Calculated properties

BiSmO₂Br₂ (space group P4mm) (superlattice with a 1 + 1 repeat) was studied in rev-vdW-DF2, where its spin polarisation near the Fermi level equals 98.02 % and its largest spin moment on one atom equals 5.037 μB. A (110) slab of ZnCrZr₂ (space group P4/mmm) (6.9 Å thick) was studied in r²SCAN, where its spin polarisation near the Fermi level equals -48.58 % and its largest spin moment on one atom equals 3.489 μB.